| Crystal | Symmetry | System | Theory | Remark | Result |
|---|---|---|---|---|---|
| SnTa4C2Se | P-6m2 | under uniaxial strain of +3% in the [1-100] direction | r²SCAN | - | density of states within about 0.2 eV of the Fermi level 0.330 states/eV per atom; uniaxial stress, positive in tension 4.920 GPa |
| C6H4ClN3 | P-1 | - | HISS | - | theoretical band gap 3.97 eV |
| PdKCsI3Cl | Pm | - | HISS | - | mean electron effective mass 0.70 electron masses |
| Zr3Ir2CuAl3 | P-62m | - | r²SCAN | - | states at the Fermi level 0.34 per eV per atom |
| ordered Ge1.5Sn1.5C | R3m | - | GGA-PBEsol | - | lowest optical phonon at the zone centre (negative if imaginary) 21.17 cm⁻¹ |
| t-ZrO2 | - | Ni atom occupying a Zr lattice site | r2SCAN with HSE06 band edges | further charges may be stable | transition level above valence band (-1/-2) 2.32 eV; transition level below conduction band (-1/-2) 3.39 eV |
| UKRb2Br6 | C2/m | - | r2SCAN+U | - | electron density of states mass 0.38 m_e; effective density of conduction states at 300 K 5.9e+18 per cm³; distance to the next conduction band of its spin 0.13 eV; distance to the conduction bottom of the other spin 0.08 eV; hole density of states mass 13 m_e; effective density of valence states at 300 K 1.1e+21 per cm³ |
| Ru2MnGa | P4/mmm | - | r²SCAN | - | states at the Fermi level 0.62 per eV per atom |